Simulation summary

the AlxGa1−xSb (x = 0.5)/AlxGa1−xSb (x = 0.375) interface, pseudomorphic on GaSb(001) was studied in HSE06 + SOC, where its ΔEc (Al0.375Ga0.625Sb relative to Al0.5Ga0.5Sb) equals -0.071 eV, its ΔEv (Al0.5Ga0.5Sb relative to Al0.375Ga0.625Sb) equals -0.055 eV, its calculated Eg(Al0.5Ga0.5Sb) equals 1.184 eV and its calculated Eg(Al0.375Ga0.625Sb) equals 1.058 eV.
the InxAl1−xAs (x = 0.625)/InP interface, pseudomorphic on GaAs0.1875Sb0.8125(110) was studied in HSE06 + SOC, where its ΔEc (InP relative to In0.625Al0.375As) equals -0.076 eV, its ΔEv (In0.625Al0.375As relative to InP) equals 0.207 eV, its calculated Eg(In0.625Al0.375As) equals 0.896 eV and its calculated Eg(InP) equals 1.027 eV.
Within HSE06 + SOC, the Si/Si1−xGex (x = 0.34375) interface, pseudomorphic on Ge(001) is found to have a ΔEc (Si0.65625Ge0.34375 relative to Si) of 0.287 eV, a ΔEv (Si relative to Si0.65625Ge0.34375) of -0.166 eV, a calculated Eg(Si) of 0.469 eV and a calculated Eg(Si0.65625Ge0.34375) of 0.589 eV.
the In0.25Al0.1875Ga0.5625As/In0.5625Al0.4375As0.75P0.25 interface, pseudomorphic on GaAs(001) was studied in HSE06 + SOC, where its ΔEc (In0.5625Al0.4375As0.75P0.25 relative to In0.25Al0.1875Ga0.5625As) equals 0.144 eV, its ΔEv (In0.25Al0.1875Ga0.5625As relative to In0.5625Al0.4375As0.75P0.25) equals 0.185 eV, its calculated Eg(In0.25Al0.1875Ga0.5625As) equals 1.26 eV and its calculated Eg(In0.5625Al0.4375As0.75P0.25) equals 1.59 eV.
the Si1−xGex (x = 0.65625)/Si interface, pseudomorphic on Ge(001) was studied in HSE06 + SOC, where its ΔEc (Si relative to Si0.34375Ge0.65625) equals -0.589 eV, its ΔEv (Si0.34375Ge0.65625 relative to Si) equals 0.321 eV, its calculated Eg(Si0.34375Ge0.65625) equals 0.737 eV and its calculated Eg(Si) equals 0.469 eV.
Within HSE06 + SOC, the InxGa1−xAs (x = 0.3125)/In0.3125Al0.6875As0.125P0.875 interface, pseudomorphic on In0.25Ga0.75As(001) is found to have a ΔEc (In0.3125Al0.6875As0.125P0.875 relative to In0.3125Ga0.6875As) of 0.405 eV, a ΔEv (In0.3125Ga0.6875As relative to In0.3125Al0.6875As0.125P0.875) of 0.648 eV, a calculated Eg(In0.3125Ga0.6875As) of 0.809 eV and a calculated Eg(In0.3125Al0.6875As0.125P0.875) of 1.86 eV.
Within HSE06 + SOC, the GaAs/Al0.125Ga0.875As0.8125P0.1875 interface, pseudomorphic on GaAs(001) is found to have a ΔEc (Al0.125Ga0.875As0.8125P0.1875 relative to GaAs) of 0.161 eV, a ΔEv (GaAs relative to Al0.125Ga0.875As0.8125P0.1875) of 0.131 eV, a calculated Eg(GaAs) of 1.304 eV and a calculated Eg(Al0.125Ga0.875As0.8125P0.1875) of 1.596 eV.
Within HSE06 + SOC, ZnSe/Cd0.625Mg0.375S on ZnSe(001) is found to have a ΔEc (Cd0.625Mg0.375S relative to ZnSe) of -0.375 eV, a ΔEv (ZnSe relative to Cd0.625Mg0.375S) of 0.878 eV, a calculated Eg(ZnSe) of 2.323 eV and a calculated Eg(Cd0.625Mg0.375S) of 2.826 eV.
the AlSb/AlAs1−xSbx (x = 0.6875) interface, pseudomorphic on InAs(110) was studied in HSE06 + SOC, where its ΔEc (AlAs0.3125Sb0.6875 relative to AlSb) equals -0.056 eV, its ΔEv (AlSb relative to AlAs0.3125Sb0.6875) equals 0.176 eV, its calculated Eg(AlSb) equals 1.362 eV and its calculated Eg(AlAs0.3125Sb0.6875) equals 1.482 eV.
Within HSE06 + SOC, Al0.5Ga0.5N/Al0.6875Ga0.3125N on AlN(0001) is found to have a ΔEc (Al0.6875Ga0.3125N relative to Al0.5Ga0.5N) of 0.282 eV, a calculated Eg(Al0.5Ga0.5N) of 4.367 eV and a calculated Eg(Al0.6875Ga0.3125N) of 4.797 eV.
the β-Al0.75In0.5Ga0.75O3/β-(InxGa1−x)2O3 (x = 0.125) interface, pseudomorphic on β-In0.25Ga1.75O3(−201) was studied in a dielectric-dependent hybrid + SOC, where its ΔEc (β-In0.25Ga1.75O3 relative to β-Al0.75In0.5Ga0.75O3) equals -0.314 eV, its calculated Eg(β-Al0.75In0.5Ga0.75O3) equals 4.957 eV and its calculated Eg(β-In0.25Ga1.75O3) equals 4.757 eV.
the La0.5Bi0.5Al0.5Sc0.5O3/KNbO3 interface, pseudomorphic on KNbO3(001) was studied in a dielectric-dependent hybrid + SOC (remark: this method failed a lab check: barrier for electrons), where its ΔEc (KNbO3 relative to La0.5Bi0.5Al0.5Sc0.5O3) equals -1.602 eV.
Within a dielectric-dependent hybrid + SOC, AgNb0.75Sb0.25O3/SrTiO3 on PbTiO3(001) (remark: this method failed a lab check: barrier for electrons) is found to have a ΔEc (SrTiO3 relative to AgNb0.75Sb0.25O3) of 0.597 eV.
Within HSE06 + SOC, the InxGa1−xP (x = 0.4375)/AlAs interface, pseudomorphic on GaAs(001) is found to have a ΔEc (AlAs relative to In0.4375Ga0.5625P) of -0.0773 eV, a ΔEv (In0.4375Ga0.5625P relative to AlAs) of 0.0938 eV, a calculated Eg(In0.4375Ga0.5625P) of 1.95 eV and a calculated Eg(AlAs) of 1.97 eV.
the β-AlGaO3/β-AlxIn1−xGaO3 (x = 0.75) interface, pseudomorphic on β-AlGaO3(010) was studied in a dielectric-dependent hybrid + SOC, where its ΔEc (β-Al0.75In0.25GaO3 relative to β-AlGaO3) equals -0.654 eV, its calculated Eg(β-AlGaO3) equals 6.41 eV and its calculated Eg(β-Al0.75In0.25GaO3) equals 5.66 eV.
the AlAs/In0.125Ga0.875As0.5P0.5 interface, pseudomorphic on GaAs(001) was studied in HSE06 + SOC, where its ΔEc (In0.125Ga0.875As0.5P0.5 relative to AlAs) equals 0.043 eV, its ΔEv (AlAs relative to In0.125Ga0.875As0.5P0.5) equals -0.406 eV, its calculated Eg(AlAs) equals 1.971 eV and its calculated Eg(In0.125Ga0.875As0.5P0.5) equals 1.608 eV.